Calculated properties

With r²SCAN, we obtain for Sc4Zr (Cmmm) an energy above the convex hull of 77 meV/atom, a cohesive energy per atom of 4.29 eV atom⁻¹, a density of states at the Fermi level of 0.97 per eV per atom, a bare linear specific-heat coefficient γ_b of 11.40 mJ/(mol K²) and a D_calc of 3.68 g/cm^3.
Calculations on BiIn2Sn (P4/mmm, #123) with r2SCAN+rVV10 yield an energy above the convex hull of 108 meV/atom, a cohesive energy per atom of 2.74 eV atom⁻¹, a density of states at the Fermi level of 0.47 per eV per atom, a bare linear specific-heat coefficient γ_b of 4.40 mJ/(mol K²), a D_calc of 8.38 g/cm^3 and an E_form (SOC) of 0.088 eV atom⁻¹.
Calculations on Ag2Al2Zn7 (C2/m, #12) with r²SCAN yield an energy above the convex hull of 68 meV/atom, a cohesive energy per atom of 2.07 eV atom⁻¹, a density of states at the Fermi level of 0.23 per eV per atom, a bare linear specific-heat coefficient γ_b of 5.8 mJ/(mol K²) and a D_calc of 6.97 g/cm^3.
Calculations on GeLa3Sn (Fmmm, #69) with r²SCAN yield an energy above the convex hull of 105 meV/atom, a cohesive energy per atom of 4.59 eV atom⁻¹, a density of states at the Fermi level of 0.24 per eV per atom, a bare linear specific-heat coefficient γ_b of 2.90 mJ/(mol K²), a D_calc of 6.68 g/cm^3 and an E_form (SOC) of -0.803 eV atom⁻¹.